Calculated properties

r²SCAN+rVV10 run on Al5Sb3Te3 (space group I212121) finished: magnetization M = 0.00 μB per atom
r2SCAN run on Li3Y(BO3)2 (space group P21/c) finished: maximum polar-mode LO frequency ωLO = 1429 cm^-1
DD-r²SCANH with spin-orbit coupling run on thallium tetrathiophosphate (space group Pnma), geometry from r2SCAN plus rVV10 nonlocal correlation finished: calculated bandgap = 2.80 eV [expt.: band gap = 2.0 eV (from S K emission and absorption edges, error 0.2 eV, X-ray emission and absorption)]
HSE03 run on SrHOI (space group C2/m), neutral vacant H site (Va_H), periodic cell with 32 atoms finished: calculated width of the largest electronic gap close to EF = 2.592 eV, calculated HOMO-LUMO gap = 2.225 eV, total magnetization of the cell = 1 μ_B, largest local spin magnetic moment μ_spin = 0.691 μ_B